Calculated properties

PdGa5 (I4/mcm) was studied in PBE, where its cell volume V equals 429.1 Å³ and its number of formula units Z equals 4.
Within MACE-MPA-0 (machine-learned potential), GeMoCS (P-6m2) is found to have a volume of the conventional unit cell of 117.2 Å³, a number of formula units Z of 2 and a volume per atom of 14.65 Å³.
monoclinic intermetallic TiAgIn (C2/m) was studied in SevenNet-l3i5 (machine-learned potential), where its cell volume V (12 atoms) equals 229.1 Å³.
Within MACE-MPA-0 (machine-learned potential), Ga2BAs3 (Cmc21) is found to have a cell volume (24 atoms) of 483.2 Å³.
Within MS2, tetragonal intermetallic TaRuAl (I4mm) is found to have a unit cell volume (6 atoms) of 90.43 Å³.
orthorhombic Co2VO3F3 (Pmn21) was studied in PBE+U, where its unit-cell volume equals 203.8 Å³ and its number of formula units Z equals 2.
Within MS2, monoclinic Nb3Se5Cl7 (P21/m) is found to have a unit cell volume of 836.7 Å³ and a number of formula units Z of 2.
monoclinic yttrium scandium nitride Y2Sc3N5 (C2/m) was studied in PBEsol, where its cell volume (Z = 2) equals 248.8 Å³.
RuTa2O7 (Pnna) was studied in r2SCAN+rVV10, where its volume of the conventional unit cell equals 459.6 Å³ and its number of formula units Z equals 4.
Within r2SCAN+rVV10, Au2TeSe2 (C2/m) is found to have a unit cell volume (10 atoms) of 228.2 Å³ and a volume per atom of 22.82 Å³.
orthorhombic Mg4SSe3 (Pmmm) was studied in r2SCAN, where its unit-cell volume equals 158.1 Å³ and its number of atoms in the cell equals 8.
B3 beryllium telluride was studied in PET-OMat-S (machine-learned potential), where its unit cell volume (Z = 4) equals 182.0 Å³ and its volume per atom equals 22.75 Å³.
Ca2Ge2Se3Te3 (Cm) was studied in PET-OMAD-S (machine-learned potential), where its cell volume V equals 551.6 Å³ and its number of formula units Z equals 2.
Within EAM (force field), Ti5Mo4Ni (P4/mmm) is found to have a volume of the unit cell (10 atoms) of 160.3 Å³ and a volume per atom of 16.03 Å³.
tetragonal manganese gold antimonide MnAuSb (P4/nmm) was studied in PET-OMat-S (machine-learned potential), where its unit-cell volume equals 132.8 Å³ and its number of atoms in the cell equals 6.
thallium indium sulfide-III (P63/mmc) was studied in r2SCAN, where its volume of the conventional unit cell equals 193.3 Å³, its number of atoms in the cell equals 8 and its volume per atom equals 24.16 Å³.